DFT results

rock-salt neptunium monosulfide was studied in HSE12s (remark: doubtful: the cells may be in different spin or electronic states, so their differences needn't come from the stated change), where its unit cell volume (Z = 4) equals 167.5 Å³. GaAl2As3 (space group P3m1) was studied in PBE+D3(BJ), where its unit cell volume equals 137.0 Å³ and its number of formula units Z equals 1. Fe2CoPt (space group #65) was studied in DFT (PBE), where its unit cell volume equals 102.4 Å³ and its number of formula units Z equals 2. Within DFT (r2SCAN), Nb5MoGa2 (space group P-4m2) is found to have a unit cell volume of 134.5 Å³, a number of formula units Z of 1 and a volume per atom of 16.81 Å³. NbP2 (niobium diphosphide) (space group #12) was studied in DFT (r2SCAN), where its unit cell volume equals 192.5 Å³ and its number of atoms in the cell equals 12. Within PET-OMat-S (machine-learned potential), PtNi4Al5 (space group P4/mmm) is found to have a unit cell volume (Z = 1) of 125.6 Å³. RhCu2Al6 (space group #12) was studied in PET-OMat-S (machine-learned potential), where its unit cell volume (18 atoms) equals 298.0 Å³. Mn3Ge5Br16 (space group #12) was studied in hybrid DFT (HSE06), where its unit cell volume (Z = 2) equals 1579 Å³ and its volume per atom equals 32.90 Å³. MgGa2HfO6 (space group R3) was studied in WC, where its unit cell volume (hexagonal axes) equals 319.6 Å³ and its number of atoms in the cell equals 30. Within DFT (r2SCAN), YFe3Si2 (space group #194) is found to have a unit cell volume (12 atoms) of 179.6 Å³. Within MACE-MPA-0 (machine-learned potential), GeSb2Te4 (GST124) (space group #166) is found to have a unit cell volume (hexagonal axes) of 639.0 Å³ and a number of formula units Z of 3. Within hybrid DFT (HSE06), Y2Ti3O9 (space group #62) is found to have a unit cell volume of 650.7 Å³, a number of formula units Z of 4 and a volume per atom of 11.62 Å³.